Simulation summary

NaFe3(SO4)2(OH)6 [C2], neutral iron vacancy defect (Vac(Fe)), site 4c at 0.25 0.73 1.0, Fe-rich
functional: r²SCAN+U
change in net magnetic moment: 2 μB

Mg14CoMnO16 [P4/mmm], neutral oxygen vacancy defect (Vac(O)), site 1a at 0 0 0, O-rich
functional: r²SCAN+U
change in net magnetic moment: 0.0 μB

ZrRuSb [F-43m], neutral Zr vacancy, Zr-rich
functional: DFT (r2SCAN)
change in net magnetic moment: 0.0 μB

HgCdS2 [P-4m2], neutral Cd vacancy, Cd-rich
functional: r²SCAN+rVV10
change in net magnetic moment: 0.0 μB

kutnohorite CaMn(CO3)2, neutral calcium vacancy defect (Vac(Ca)), Ca-rich
functional: r²SCAN+U
change in net magnetic moment: 0.0 μB

GeSe2 [Fdd2], neutral germanium vacancy defect (Vac(Ge)), site 16b at 0.12 0.14 -0.02, Ge-rich
functional: r²SCAN+rVV10
change in net magnetic moment: 0.0 μB

Gd2Zn(SO4)2(TeO3)2 [P-1], neutral Gd vacancy, Gd-rich
functional: DFT (r2SCAN)
change in net magnetic moment: -8 μB

Mg2VO3 [Immm], neutral Mg vacancy, Mg-rich
functional: r²SCAN+U
change in net magnetic moment: 2 μB

ZnV2O4 [I41/a], neutral V vacancy, V-rich
functional: r²SCAN+U
change in net magnetic moment: 1 μB

rock-salt MnO, neutral oxygen vacancy defect (Vac(O)), O-rich
functional: r²SCAN+U
change in net magnetic moment: 0.0 μB